{"compound": "Zr2CuZn6", "space_group": "No. 191", "method": "PET-OMAD-S (machine-learned potential)", "remark": "without LO-TO splitting", "ω_max(Γ) [cm⁻¹]": 252}
{"compound": "EuZr(BO3)2", "space_group": "No. 148", "method": "r²SCAN", "me* (∥ ab) [mₑ]": 1.6, "electron effective mass me* along the c direction [mₑ]": 1.7}
{"compound": "CaIrGaAl", "space_group": "No. 12", "method": "r²SCAN", "elastic stiffness C46 [GPa]": 6.5}
{"compound": "LiVS2", "space_group": "No. 157", "method": "r²SCAN", "bulk modulus K [GPa]": 68}
{"compound": "InP5", "space_group": "No. 26", "method": "r2SCAN + SOC", "remark": "The undoped crystal's own electrons and holes change the coefficient by 10 μV/K or more up to 10¹⁸ per cm³ at 600 K and up to 10¹⁹ at 900 K, and the second set's often at heavier doping and lower temperature too. Those values hang on the gap, and on giving electrons and holes the same relaxation time. r2SCAN usually makes a gap too narrow. HSE06 gives these bands a gap of 0.90 eV", "undoped c-axis Seebeck coefficient at 300 K [μV K⁻¹]": -47, "undoped c-axis Seebeck coefficient at 600 K [μV K⁻¹]": 1, "undoped c-axis Seebeck coefficient at 900 K [μV K⁻¹]": 2}
{"compound": "InAlAsSb", "space_group": "Pmm2", "method": "GW (G₀W₀@HSE06)", "calculated minimum direct energy gap [eV]": 1.057}
{"compound": "HgMg3Te4", "space_group": "No. 25", "method": "HSE06", "effective mass of electrons [mₑ]": 0.17}
{"compound": "zinc-blende CdS", "space_group": "No. 216", "system": "In replacing Cd", "method": "r2SCAN with HSE06 band edges", "remark": "further charges may be stable", "donor level (1+/0) above Ev [eV]": 2.08, "donor level (1+/0) below Ec [eV]": 0.03, "observed": "CdS (P63mc): defect level below the conduction band 33.8 meV, or 0.0338 eV (for In, donor, Cd site), defect level below the conduction band 33.8 meV (for In, donor)"}
{"compound": "Ca8MgAu2", "space_group": "No. 12", "method": "r²SCAN", "(ρλ)_max (worst transport axis) [×10⁻¹⁶ Ω m²]": 32.2}
{"compound": "ordered crystalline InGaZnO4", "system": "diffusion of interstitial Ag, +2 charge state, unpaired electrons: 1", "method": "HSE06", "remark": "In r2SCAN a form with the displaced host atom further from the guest, or the host further rearranged, lies up to 0.2 eV below the lowest compact form; this method missed its lab check", "diffusion barrier along [0 1 0] [eV]": 0.77}
{"compound": "TaMo2Ga", "space_group": "P4/mmm", "method": "r²SCAN", "density of states N(E) averaged over approximately EF ± 0.2 eV [states/eV per atom]": 0.664, "average Fermi velocity [10⁵ m/s]": 3.740, "free-carrier plasma energy averaged over all directions [eV]": 4.420, "ħω_p,ab [eV]": 3.442, "ħω_p,c [eV]": 5.909, "direction-averaged resistivity scaling figure of merit (ρ0λ) [10⁻¹⁶ Ω m²]": 11.89}
{"compound": "Cs2V4O9", "space_group": "No. 122", "method": "r2SCAN+U", "magnetic moment per atom [μB per atom]": 0.00}
{"compound": "Ta3Mo2Pt", "space_group": "No. 123", "method": "r²SCAN", "plasma frequency [eV]": 4.58, "root mean square (RMS) electron velocity on the Fermi surface [×10⁵ m/s]": 4.91, "figure of merit ρ0λ [×10⁻¹⁶ Ω m²]": 12.3, "minimum unscreened plasma frequency [eV]": 4.47, "ħω_p (max) [eV]": 4.80, "resistivity scaling figure of merit ρλ for the best axis [×10⁻¹⁶ Ω m²]": 12.0}
{"compound": "TiV15O24", "space_group": "No. 1", "method": "r2SCAN+U", "remark": "the magnetic order is undecided", "largest local moment [μ_B]": 1.72, "spontaneous magnetization [T]": 0.14, "ferromagnetic stabilization energy relative to the lowest competing magnetic order [meV per magnetic atom]": -11}
{"compound": "glassy Sn-Ga-In-O (cation ratio Sn:Ga:In = 73:17:10)", "method": "r2SCAN+rVV10", "remark": "a learned potential made the glass", "mean Born charge of Ga [e]": 3.12, "mean Born charge of In [e]": 3.37, "mean Born charge of O [e]": -2.06, "mean Born charge of Sn [e]": 4.06}
{"compound": "Na3Lu(CO3)3", "space_group": "No. 40", "method": "r2SCAN shifted to the HSE06 gap", "static refractive index n(0)": 1.60, "electronic part of the relative permittivity (εel)": 2.57, "index of refraction at 589 nm": 1.62, "optical anisotropy Δn in the long-wavelength limit": 0.064, "optical anisotropy Δn (589 nm)": 0.067, "Abbe coefficient": 63}